Computed values

## KTlS3 in Cmc2_1
r2SCAN+rVV10 shifted to the HSE06 gap results
refractive index at long wavelengths: 2.49
electronic permittivity: 6.18
refractive index at 589 nm: 2.75
birefringence at long wavelengths: 0.349
birefringence at 589 nm: 0.530
onset of direct absorption at 1 per μm: 1.71 eV

## RuOF2 in P21/c
r²SCAN results
bulk over shear modulus: 1.98
longitudinal sound speed: 4.39 km/s
transverse sound speed: 2.41 km/s
mean sound speed: 2.68 km/s
Debye temperature: 341 K
minimum lattice thermal conductivity: 0.93 W/(m K)

## Pt2Mg3 in P-3m1
HSE06 results
lowest optical phonon at the zone centre (negative if imaginary): 86.28 cm⁻¹

## LaPd4Cu in Cmmm
r²SCAN results
interband ε2 (0.5 eV): 25
interband ε2 (0.75 eV): 25
interband ε2 (1 eV): 25
interband ε2 (1.25 eV): 30
interband ε2 (1.5 eV): 28
interband ε2 (2 eV): 24

## Ca2MgRuO6 in C2/m
r²SCAN results
elastic constant (C46): 11.4 GPa

## HfSn3S6Te2 in P3m1
r2SCAN+D3(BJ) results
remark: without LO-TO splitting
highest zone-center phonon frequency: 342 cm⁻¹

## Y2ZrCo2 in Immm
r²SCAN results
field gradient Vzz (Co): -3.06 ×10²¹ V/m²
field gradient's asymmetry (Co): 0.38
quadrupole coupling size (Co): 31.0 MHz
highest NQR line (Co): 6.55 MHz

## LiH2Cl in Amm2
r2SCAN+rVV10 results
computed band gap: 6.88 eV

## La8AuAl2 in C2/m
r²SCAN results
mean Bader charge (La): 0.68 e
mean Bader charge (Au): -2.06 e
mean Bader charge (Al): -1.67 e

## CrCoF6 in R-3
HSE06 results
largest spin moment on one atom: 3.311 μB

## BaRh2In, (10-10) surface slab, roughly 12 angstroms thick, using the ordered phase's crystallographic axes, outermost rhodium atoms replaced by copper
r²SCAN results
density of states within about 0.2 eV of the Fermi level: 0.787 states/eV per atom

## CdMg2ZnS4 in P3m1, ordering with P3m1 symmetry, 10% of pairs unlike
B3PW91 results
computed band gap: 3.08 eV